Simulation summary

[r2SCAN] Ba2LuNbO6 (Fm-3m, #225): electric field gradient Vzz at Ba = 0.00 ×10²¹ V/m², electric field gradient Vzz at Lu = 0.00 ×10²¹ V/m², electric field gradient Vzz at Nb = 0.00 ×10²¹ V/m², electric field gradient Vzz at O = -0.57 ×10²¹ V/m², oxygen electric field gradient (EFG) asymmetry parameter = 0.00, modulus of the oxygen nuclear quadrupole coupling e²Qq/h = 0.352 MHz
[r2SCAN] SrNiRuGa2 (I-4m2): electric field gradient Vzz at Ga = -6.57 ×10²¹ V/m², gallium electric field gradient (EFG) asymmetry parameter = 0.61, modulus of the gallium nuclear quadrupole coupling e²Qq/h = 27.2 MHz, maximum gallium nuclear quadrupole resonance (NQR) frequency = 14.4 MHz
[r2SCAN] LaPt3As (P4/nmm, #129): electric field gradient Vzz at La = 0.25 ×10²¹ V/m², lanthanum electric field gradient (EFG) asymmetry parameter = 0.00, modulus of the lanthanum nuclear quadrupole coupling e²Qq/h = 1.24 MHz, maximum lanthanum nuclear quadrupole resonance (NQR) frequency = 0.265 MHz, electric field gradient Vzz at As = 2.27 ×10²¹ V/m², arsenic electric field gradient (EFG) asymmetry parameter = 0.00
[r²SCAN+rVV10] Li2AgBr3 (Imm2, #44): electric field gradient Vzz at Li = 0.007 ×10²¹ V/m², lithium electric field gradient (EFG) asymmetry parameter = 0.65, modulus of the lithium nuclear quadrupole coupling e²Qq/h = 0.0067 MHz, maximum lithium nuclear quadrupole resonance (NQR) frequency = 0.0036 MHz, electric field gradient Vzz at Ag = 1.77 ×10²¹ V/m², silver electric field gradient (EFG) asymmetry parameter = 0.32
[r2SCAN] YRh3SiB (P-6m2): electric field gradient Vzz at Y = 4.82 ×10²¹ V/m², yttrium electric field gradient (EFG) asymmetry parameter = 0.00, electric field gradient Vzz at Rh = 5.75 ×10²¹ V/m², rhodium electric field gradient (EFG) asymmetry parameter = 0.32, electric field gradient Vzz at Si = -2.54 ×10²¹ V/m², silicon electric field gradient (EFG) asymmetry parameter = 0.00
[r²SCAN+rVV10] La4RuCl5 (C2/m): electric field gradient Vzz at Ru = 31.8 ×10²¹ V/m², ruthenium electric field gradient (EFG) asymmetry parameter = 0.72, modulus of the ruthenium nuclear quadrupole coupling e²Qq/h = 354 MHz, maximum ruthenium nuclear quadrupole resonance (NQR) frequency = 98.1 MHz
[r2SCAN] VFe9Al2 (P4/mmm): electric field gradient Vzz at V = -1.21 ×10²¹ V/m², vanadium electric field gradient (EFG) asymmetry parameter = 0.00, modulus of the vanadium nuclear quadrupole coupling e²Qq/h = 1.53 MHz, maximum vanadium nuclear quadrupole resonance (NQR) frequency = 0.327 MHz, electric field gradient Vzz at Al = -0.17 ×10²¹ V/m², aluminum electric field gradient (EFG) asymmetry parameter = 0.00
[r2SCAN] ε-Co3N: electric field gradient Vzz at Co = -2.74 ×10²¹ V/m², cobalt electric field gradient (EFG) asymmetry parameter = 0.09, modulus of the cobalt nuclear quadrupole coupling e²Qq/h = 27.9 MHz, maximum cobalt nuclear quadrupole resonance (NQR) frequency = 5.97 MHz, electric field gradient Vzz at N = -0.42 ×10²¹ V/m², nitrogen electric field gradient (EFG) asymmetry parameter = 0.00
[r2SCAN] ZrMnSb2 (C2/m, #12): electric field gradient Vzz at Zr = -4.63 ×10²¹ V/m², zirconium electric field gradient (EFG) asymmetry parameter = 0.70, modulus of the zirconium nuclear quadrupole coupling e²Qq/h = 19.7 MHz, maximum zirconium nuclear quadrupole resonance (NQR) frequency = 5.48 MHz, electric field gradient Vzz at Mn = 4.07 ×10²¹ V/m², manganese electric field gradient (EFG) asymmetry parameter = 0.60
[r2SCAN] Rb3Ac(BO3)2 (P-3m1, #164): electric field gradient Vzz at O = -5.97 ×10²¹ V/m², oxygen electric field gradient (EFG) asymmetry parameter = 0.61, modulus of the oxygen nuclear quadrupole coupling e²Qq/h = 3.69 MHz, maximum oxygen nuclear quadrupole resonance (NQR) frequency = 1.04 MHz
[r2SCAN] BiCu6S6 (Cm, #8): electric field gradient Vzz at Bi = 8.18 ×10²¹ V/m², bismuth electric field gradient (EFG) asymmetry parameter = 0.61, modulus of the bismuth nuclear quadrupole coupling e²Qq/h = 83.4 MHz, maximum bismuth nuclear quadrupole resonance (NQR) frequency = 13.5 MHz
[r2SCAN] Na4Au2SbAs (Amm2, #38): electric field gradient Vzz at Sb = -13.4 ×10²¹ V/m², antimony electric field gradient (EFG) asymmetry parameter = 0.34, modulus of the antimony nuclear quadrupole coupling e²Qq/h = 176 MHz, maximum antimony nuclear quadrupole resonance (NQR) frequency = 51.6 MHz, electric field gradient Vzz at As = -9.43 ×10²¹ V/m², arsenic electric field gradient (EFG) asymmetry parameter = 0.11
[r²SCAN+rVV10] GaSe2 (P-1): electric field gradient Vzz at Ga = -6.37 ×10²¹ V/m², gallium electric field gradient (EFG) asymmetry parameter = 0.41, modulus of the gallium nuclear quadrupole coupling e²Qq/h = 26.3 MHz, maximum gallium nuclear quadrupole resonance (NQR) frequency = 13.5 MHz
[r²SCAN+rVV10] La3PS2 (P-3m1, #164): electric field gradient Vzz at P = 0.51 ×10²¹ V/m², phosphorus electric field gradient (EFG) asymmetry parameter = 0.00, electric field gradient Vzz at S = -0.34 ×10²¹ V/m², sulfur electric field gradient (EFG) asymmetry parameter = 0.00, modulus of the sulfur nuclear quadrupole coupling e²Qq/h = 0.572 MHz, maximum sulfur nuclear quadrupole resonance (NQR) frequency = 0.286 MHz
[r2SCAN] Ca3MnSc3Se8 (R-3m, #166): electric field gradient Vzz at Ca = 0.65 ×10²¹ V/m², calcium electric field gradient (EFG) asymmetry parameter = 0.69, modulus of the calcium nuclear quadrupole coupling e²Qq/h = 0.643 MHz, maximum calcium nuclear quadrupole resonance (NQR) frequency = 0.131 MHz, electric field gradient Vzz at Mn = 0.31 ×10²¹ V/m², manganese electric field gradient (EFG) asymmetry parameter = 0.00
[r2SCAN] Cr3Ga (Pm-3n, #223): electric field gradient Vzz at Cr = -0.74 ×10²¹ V/m², chromium electric field gradient (EFG) asymmetry parameter = 0.38, modulus of the chromium nuclear quadrupole coupling e²Qq/h = 2.68 MHz, maximum chromium nuclear quadrupole resonance (NQR) frequency = 1.37 MHz, electric field gradient Vzz at Ga = 2.64 ×10²¹ V/m², gallium electric field gradient (EFG) asymmetry parameter = 0.00
[r²SCAN+rVV10] PbICl (Pnma, #62): electric field gradient Vzz at Pb = 5.85 ×10²¹ V/m², lead electric field gradient (EFG) asymmetry parameter = 0.05, electric field gradient Vzz at I = -11.4 ×10²¹ V/m², iodine electric field gradient (EFG) asymmetry parameter = 0.05, modulus of the iodine nuclear quadrupole coupling e²Qq/h = 190 MHz, maximum iodine nuclear quadrupole resonance (NQR) frequency = 57.0 MHz
[r2SCAN] Cs3HSe2O8 (C2/c, #15): electric field gradient Vzz at H = -0.34 ×10²¹ V/m², hydrogen electric field gradient (EFG) asymmetry parameter = 0.75, modulus of the hydrogen nuclear quadrupole coupling e²Qq/h = 0.023 MHz, maximum hydrogen nuclear quadrupole resonance (NQR) frequency = 0.022 MHz, electric field gradient Vzz at Se = 7.11 ×10²¹ V/m², selenium electric field gradient (EFG) asymmetry parameter = 0.08
[r²SCAN+U] Sr2HoCu2GaO7 (Ima2): electric field gradient Vzz at Sr = -3.32 ×10²¹ V/m², strontium electric field gradient (EFG) asymmetry parameter = 0.44, modulus of the strontium nuclear quadrupole coupling e²Qq/h = 24.5 MHz, maximum strontium nuclear quadrupole resonance (NQR) frequency = 4.02 MHz, electric field gradient Vzz at Cu = -9.37 ×10²¹ V/m², copper electric field gradient (EFG) asymmetry parameter = 0.05
[r²SCAN+rVV10] Rb3LaSc2Te6 (C2/m, #12): electric field gradient Vzz at La = 2.79 ×10²¹ V/m², lanthanum electric field gradient (EFG) asymmetry parameter = 0.18, modulus of the lanthanum nuclear quadrupole coupling e²Qq/h = 13.9 MHz, maximum lanthanum nuclear quadrupole resonance (NQR) frequency = 2.97 MHz, electric field gradient Vzz at Sc = 0.101 ×10²¹ V/m², scandium electric field gradient (EFG) asymmetry parameter = 0.17
[r2SCAN] Sr2GaRuO6 (C2/m): electric field gradient Vzz at Sr = -1.85 ×10²¹ V/m², strontium electric field gradient (EFG) asymmetry parameter = 0.50, modulus of the strontium nuclear quadrupole coupling e²Qq/h = 13.6 MHz, maximum strontium nuclear quadrupole resonance (NQR) frequency = 2.22 MHz, electric field gradient Vzz at Ga = -0.60 ×10²¹ V/m², gallium electric field gradient (EFG) asymmetry parameter = 0.55
[r2SCAN] Ti5GaAl4 (P4/mmm): electric field gradient Vzz at Ga = -8.82 ×10²¹ V/m², gallium electric field gradient (EFG) asymmetry parameter = 0.00, modulus of the gallium nuclear quadrupole coupling e²Qq/h = 36.5 MHz, maximum gallium nuclear quadrupole resonance (NQR) frequency = 18.2 MHz
[r²SCAN+U] CaMn2(P2O7)2 (P1, #1): electric field gradient Vzz at Ca = -3.45 ×10²¹ V/m², calcium electric field gradient (EFG) asymmetry parameter = 0.88, modulus of the calcium nuclear quadrupole coupling e²Qq/h = 3.40 MHz, maximum calcium nuclear quadrupole resonance (NQR) frequency = 0.670 MHz
[r²SCAN+rVV10] C30H22Cl2CuN2O12 (P-1): electric field gradient Vzz at N = -6.49 ×10²¹ V/m², nitrogen electric field gradient (EFG) asymmetry parameter = 0.61, modulus of the nitrogen nuclear quadrupole coupling e²Qq/h = 3.21 MHz, maximum nitrogen nuclear quadrupole resonance (NQR) frequency = 2.90 MHz, electric field gradient Vzz at Cu = -10.8 ×10²¹ V/m², copper electric field gradient (EFG) asymmetry parameter = 0.49